Simulation summary

With HSE06 hybrid DFT, we obtain for CaV2O6 in P-31m (on the lattice of SrV2O6) a theoretical band gap of 3.1 eV.
Calculations on tetragonal GaSn2Bi intermetallic in P4/mmm with r2SCAN+rVV10 yield a reflectivity for light of wavelength 450 nm of 79 %, a reflectivity for light of wavelength 550 nm of 79 %, a reflectivity for light of wavelength 633 nm of 81 % and a reflectivity for light of wavelength 650 nm of 82 %.
With r2SCAN+U, scaled to measurement, we obtain for Mg2ZnO3 in P-3m1 (ion: Mn2+, site: Mg) an Eem(Mn²⁺) from r²SCAN+U of 1.693 eV.
With r2SCAN meta-GGA, we obtain for tetragonal SrBi2O4 (strontium bismuth oxide) in I41 (remark: signs depend on the cell's orientation) a piezo constant e14 of 0.41 C/m2, a piezo constant e15 of 0.03 C/m2, a piezo constant e31 of -0.13 C/m2 and a piezo constant e33 of -0.90 C/m2.
Calculations on CdZn2(PO4)2 in P-1 with r2SCAN meta-GGA yield an energy separation between the two highest valence bands of 0.22 eV.
Calculations on orthorhombic Mg6Rh5In intermetallic in Immm with r2SCAN meta-GGA yield an interband ε2 at 0.5 eV of 66, an interband ε2 at 0.75 eV of 39, an interband ε2 at 1 eV of 36, an interband ε2 at 1.25 eV of 37, an interband ε2 at 1.5 eV of 28 and an interband ε2 at 2 eV of 18.
With r2SCAN meta-GGA, we obtain for tetragonal Pd9Ag2Au intermetallic in P4/mmm a net magnetization of 0.074 T and a spin polarisation at the Fermi level of -14 %.
With r2SCAN+rVV10 with HSE06 band edges, we obtain for Er on Zn's site in MgZnSe2 in P-4m2 (in the growth that favours it most) (remark: further charges may be stable) a defect formation energy with EF halfway between the VBM and CBM of 0.75 eV.
With r2SCAN+rVV10, we obtain for C8H7BrO3 in C2/c a conduction-band density-of-states effective mass of 9.0 m_e, an effective density of states in the conduction band at 300 K of 6.7e+20 per cm³, a spacing of the two lowest CBs of 0.00 eV, a hole effective mass of 4.8 m_e, a density of states effective mass of holes of 6.3 m_e and a valence band effective density of states Nv at 300 K of 4e+20 per cm³.
Calculations on orthorhombic YZn6Ga6 intermetallic in Immm with r2SCAN meta-GGA yield an electric field gradient (EFG) Vzz at yttrium nuclei of 1.18 ×10²¹ V/m² and an electric field gradient asymmetry η at the yttrium nucleus of 0.75.
With r2SCAN meta-GGA, we obtain for tetragonal As2Si2TiV in P4mm a G-modulus of 111 GPa, a modulus of elasticity in tension of 266 GPa, a lateral contraction ratio ν of 0.20, a density of 5.64 g/cm3, a modulus of hydrostatic compression of 146 GPa and a universal anisotropy index (5G_V/GR + KV/KR − 6) of 0.15.
Calculations on Mg3Ag12Zn in P4/mmm with r2SCAN meta-GGA yield a reflectance dip wavelength of 450 nm and a reflectance at the local minimum of the reflection spectrum of 52 %.